DFT results

* stannite Cu2BeSnS4: r2SCAN shifted to the HSE06 gap long-wavelength index of refraction 2.75, high-frequency dielectric constant 7.56, refractive index at a wavelength of 589 nm 2.97, Δn(λ → ∞) 0.020, birefringence at 589 nm 0.097, E_onset (direct absorption, α = 1/μm) 1.16 eV
* Na2PtSe2 [Cmc2_1]: r2SCAN shifted to the HSE06 gap long-wavelength index of refraction 2.56, high-frequency dielectric constant 6.53, refractive index at a wavelength of 589 nm 2.87, Δn(λ → ∞) 0.599, birefringence at 589 nm 0.794, E_onset (direct absorption, α = 1/μm) 2.45 eV
* C11H11N3O3 [P21]: r2SCAN+rVV10 shifted to the HSE06 gap long-wavelength index of refraction 1.91, high-frequency dielectric constant 3.65, refractive index at a wavelength of 589 nm 2.06, Δn(λ → ∞) 0.486, birefringence at 589 nm 0.678, E_onset (direct absorption, α = 1/μm) 2.56 eV
* ordered CaBr0.5Cl1.5 [R-3m]: r2SCAN+rVV10 shifted to the HSE06 gap long-wavelength index of refraction 1.69, high-frequency dielectric constant 2.86, refractive index at a wavelength of 589 nm 1.71, Δn(λ → ∞) 0.032, birefringence at 589 nm 0.033, Abbe number 44
* Er2OS2 [P2_1/c]: r2SCAN shifted to the HSE06 gap long-wavelength index of refraction 2.37, high-frequency dielectric constant 5.59, refractive index at a wavelength of 589 nm 2.46, Δn(λ → ∞) 0.068, birefringence at 589 nm 0.080, Abbe number 19
* C30H37NO6 [P1]: r2SCAN+rVV10 shifted to the HSE06 gap long-wavelength index of refraction 1.69, high-frequency dielectric constant 2.85, refractive index at a wavelength of 589 nm 1.72, Δn(λ → ∞) 0.149, birefringence at 589 nm 0.173, Abbe number 33
* Nd3NiAlS7 [P6_3]: r2SCAN shifted to the HSE06 gap long-wavelength index of refraction 2.45, high-frequency dielectric constant 5.99, refractive index at a wavelength of 589 nm 2.57, Δn(λ → ∞) 0.018, birefringence at 589 nm 0.042, Abbe number 14
* CsAuCl2 [R-3m]: r2SCAN+rVV10 shifted to the HSE06 gap long-wavelength index of refraction 1.56, high-frequency dielectric constant 2.43, refractive index at a wavelength of 589 nm 1.58, Δn(λ → ∞) 0.142, birefringence at 589 nm 0.152, Abbe number 38
* C6H4BaN2O5 [P-1]: r2SCAN+rVV10 shifted to the HSE06 gap long-wavelength index of refraction 1.76, high-frequency dielectric constant 3.10, refractive index at a wavelength of 589 nm 1.80, Δn(λ → ∞) 0.266, birefringence at 589 nm 0.293, Abbe number 26
* C10H12O3 [P21]: r2SCAN+rVV10 shifted to the HSE06 gap long-wavelength index of refraction 1.70, high-frequency dielectric constant 2.88, refractive index at a wavelength of 589 nm 1.73, Δn(λ → ∞) 0.129, birefringence at 589 nm 0.144, Abbe number 34
* NaBaZrF7 [Pnma]: r2SCAN shifted to the HSE06 gap long-wavelength index of refraction 1.52, high-frequency dielectric constant 2.31, refractive index at a wavelength of 589 nm 1.53, Δn(λ → ∞) 0.026, birefringence at 589 nm 0.027, Abbe number 89
* La2(SeO3)3 [P-1]: r2SCAN shifted to the HSE06 gap long-wavelength index of refraction 1.86, high-frequency dielectric constant 3.45, refractive index at a wavelength of 589 nm 1.89, Δn(λ → ∞) 0.128, birefringence at 589 nm 0.138, Abbe number 38
* Cs2ZnMnCl6 [Fm-3m]: r2SCAN+U+rVV10 shifted to the HSE06 gap long-wavelength index of refraction 1.83, high-frequency dielectric constant 3.35, refractive index at a wavelength of 589 nm 1.87, Abbe number 34, E_onset (direct absorption, α = 1/μm) 4.45 eV, computed offset of the absorption onset above the band gap 1.04 eV
* Ag2SeO3 [P2_1/c]: r2SCAN shifted to the HSE06 gap long-wavelength index of refraction 2.09, high-frequency dielectric constant 4.38, refractive index at a wavelength of 589 nm 2.16, Δn(λ → ∞) 0.082, birefringence at 589 nm 0.085, Abbe number 23
* DyErAg2O4 [P-3m1]: r2SCAN shifted to the HSE06 gap long-wavelength index of refraction 2.07, high-frequency dielectric constant 4.28, refractive index at a wavelength of 589 nm 2.14, Δn(λ → ∞) 0.072, birefringence at 589 nm 0.092, Abbe number 22
* FrMnAs [P4/nmm]: r2SCAN+rVV10 shifted to the HSE06 gap long-wavelength index of refraction 2.92, high-frequency dielectric constant 8.54, refractive index at a wavelength of 589 nm 3.87, Δn(λ → ∞) 0.227, birefringence at 589 nm 0.241, E_onset (direct absorption, α = 1/μm) 1.27 eV
* Na4Ni7(PO4)6 [Cm]: r2SCAN+U shifted to the HSE06 gap long-wavelength index of refraction 1.68, high-frequency dielectric constant 2.83, refractive index at a wavelength of 589 nm 1.70, Δn(λ → ∞) 0.037, birefringence at 589 nm 0.039, Abbe number 54
* cubic perovskite KMnF3 [Pm-3m]: r2SCAN+U shifted to the HSE06 gap long-wavelength index of refraction 1.47, high-frequency dielectric constant 2.16, refractive index at a wavelength of 589 nm 1.48, Abbe number 74, E_onset (direct absorption, α = 1/μm) 6.21 eV, computed offset of the absorption onset above the band gap 1.10 eV [observed: refractive index = 1.4458 (cubic, at 629 nm, 298 K), electronic permittivity = 2.07 (infrared reflection)]
* K2AuBr7 [I4/mmm]: r2SCAN+rVV10 shifted to the HSE06 gap long-wavelength index of refraction 2.49, high-frequency dielectric constant 6.19, refractive index at a wavelength of 589 nm 3.52, Δn(λ → ∞) 0.287, birefringence at 589 nm 0.015, E_onset (direct absorption, α = 1/μm) 1.92 eV
* TlScSnCl6 [P312]: r2SCAN+rVV10 shifted to the HSE06 gap long-wavelength index of refraction 1.93, high-frequency dielectric constant 3.74, refractive index at a wavelength of 589 nm 2.00, Δn(λ → ∞) 0.077, birefringence at 589 nm 0.097, Abbe number 18
* Ac6MoO12 [R-3]: r2SCAN shifted to the HSE06 gap long-wavelength index of refraction 2.07, high-frequency dielectric constant 4.29, refractive index at a wavelength of 589 nm 2.14, Δn(λ → ∞) 0.046, birefringence at 589 nm 0.054, Abbe number 20
* KNO3 [R3m]: r2SCAN shifted to the HSE06 gap long-wavelength index of refraction 1.54, high-frequency dielectric constant 2.37, refractive index at a wavelength of 589 nm 1.56, Δn(λ → ∞) 0.260, birefringence at 589 nm 0.279, Abbe number 43 [observed: KNO3 (Pnma): refractive index = 1.335 (at 589 nm, lower of two listed indices); KNO3 (orthorhombic nitre, Pnma): size of the birefringence = 0.17 (at 589 nm)]
* KPaV2O8 [P-3m1]: r2SCAN shifted to the HSE06 gap long-wavelength index of refraction 1.89, high-frequency dielectric constant 3.57, refractive index at a wavelength of 589 nm 1.94, Δn(λ → ∞) 0.082, birefringence at 589 nm 0.080, Abbe number 22
* WO(PO4) [Pna21]: r2SCAN+U shifted to the HSE06 gap long-wavelength index of refraction 2.09, high-frequency dielectric constant 4.36, refractive index at a wavelength of 589 nm 2.75, Δn(λ → ∞) 0.210, birefringence at 589 nm 0.643, E_onset (direct absorption, α = 1/μm) 1.88 eV